Calculated properties

At the r2SCAN level, In₄Sc₄Y₅ (I4/m, #87) shows a colour CIELAB (L*) of 77, a colour CIELAB (a*) of 2, a colour CIELAB (b*) of 6 and a colour CIELAB (C*) of 6.
At the r2SCAN level, Ti₅SbP₂ (I4/mcm, #140) shows a colour CIELAB (L*) of 76, a colour CIELAB (a*) of 1, a colour CIELAB (b*) of 8 and a colour CIELAB (C*) of 8.
According to r2SCAN, Zn₅RuLa₆ (Immm, #71) has a colour CIELAB (L*) of 82, a colour CIELAB (a*) of -3, a colour CIELAB (b*) of 2 and a colour CIELAB (C*) of 3.
At the r2SCAN level, BaIrZn3 (P4/nmm) shows a colour CIELAB (L*) of 62, a colour CIELAB (a*) of -4, a colour CIELAB (b*) of -8 and a colour CIELAB (C*) of 9.